{"compound": "Imm2 Cu2SnTe3(121)/Pnma Mg2SiO4(100)", "method": "r²SCAN+rVV10 with HSE06 band edges", "remark": "this method failed a lab check: a barrier's change between two metals on one substrate", "n-type Schottky barrier height [eV]": 3.13, "p-type Schottky barrier height [eV]": 3.65}
{"compound": "cotunnite-type BaBrCl(101) surface", "system": "outermost layer Br, subsurface Ba", "method": "r²SCAN+rVV10", "surface energy per unit area [J/m2]": 0.4}